Simulation summary

LaMgAg (space group P-62m) was studied in r2SCAN, where its phonon-limited resistivity at 300 K equals 83 μΩ cm.
Within r2SCAN, Ge1 Pt2 (space group I4/mmm, tetragonal) (lattice parameters set to Pt₂Si values) is found to have a phonon-limited resistivity at 300 K of 5 μΩ cm.
D022 HfAl3 (space group I4/mmm) was studied in PBEsol with spin–orbit coupling, where its phonon-limited resistivity at 300 K equals 10 μΩ cm.
Ag2 Mo2 Rh1 Ru3 (space group Amm2, orthorhombic) (lattice parameters set to Mo₂Ru₃Ir₂Rh values) was studied in PBEsol, where its phonon-limited resistivity at 300 K equals 21 μΩ cm.
Within PBEsol, Be5 Ti1 (space group P6/mmm, hexagonal) (lattice parameters set to Be₅Hf values) is found to have a phonon-limited resistivity at 300 K of 30 μΩ cm.
Within r2SCAN, Ge2 Ni1 Tb1 (space group Cmcm, orthorhombic) is found to have a phonon-limited resistivity at 300 K of 25 μΩ cm.
Within r2SCAN, Y3Rh3Ga8 (space group Immm) is found to have a phonon-limited resistivity at 300 K of 61 μΩ cm.